Simulation summary

Task: estimate the r2SCAN+rVV10 shifted to the HSE06 gap result for K<sub>4</sub>Sr<sub>2</sub>SiP<sub>4</sub> (space group Cc).
Answer: calculated excess of the optical onset over the energy gap 0.22 eV, absorption threshold for vertical transitions at α = 10 μm⁻¹ 2.89 eV, direct absorption coefficient at 589 nm 5.9 per μm and maximum theoretical PV efficiency for a 0.5-micrometer-thick absorber (direct absorption only) 25.5 %